Q: What does optB86b-vdW give for Heusler InMnNi₂?
A: The conventional cell volume (16 atoms) is 216.5 Å³ and the volume per atom is 13.53 Å³.

Task: estimate the DFT (r2SCAN) result for Cu₂Ni₂Mn₂MgSc₂Sb₅ (space group R3m).
Answer: conventional cell volume (hexagonal axes, Z = 3) 827.0 Å³

Q: What does GFN1-xTB (tight binding) give for 4H-silicon?
A: The conventional cell volume (8 atoms) is 176.0 Å³.

Task: estimate the DFT-PBEsol result for Cd4TeS3 (space group P-43m).
Answer: conventional cell volume 215.7 Å³ and number of formula units Z 1

Q: What does DFT-PBEsol give for La6ZnSnC2 (space group P4/mmm)?
A: The conventional cell volume (10 atoms) is 270.1 Å³.

Task: estimate the DFT (r2SCAN) result for ZrTiN₂ (space group P6̄m2).
Answer: conventional cell volume 43.14 Å³, number of formula units Z 1 and volume per atom 10.79 Å³

Task: estimate the DFT (r2SCAN) result for Mn₅Ge (space group Cmmm).
Answer: conventional cell volume 167.2 Å³, number of formula units Z 2 and volume per atom 13.93 Å³

Task: estimate the DFT (r2SCAN) result for NaK₂H₂F (space group Cm).
Answer: conventional cell volume (24 atoms) 442.4 Å³

Task: estimate the DFT (r2SCAN) result for Fe5Pd7 (space group P4/mmm).
Answer: conventional cell volume 167.2 Å³ and number of formula units Z 1

Task: estimate the HSE12s result for Zr₂B (space group R3̄m).
Answer: conventional cell volume (hexagonal axes) 305.4 Å³, number of atoms in the cell 18 and volume per atom 16.97 Å³

Task: estimate the vdW-DF-cx result for TiNbCo5Pt (space group Pmm2).
Answer: conventional cell volume (8 atoms) 96.06 Å³ and volume per atom 12.01 Å³

Q: What does DFT (r2SCAN) give for NbNaN₂ (space group R3̄m)?
A: The conventional cell volume (hexagonal axes, Z = 3) is 142.5 Å³.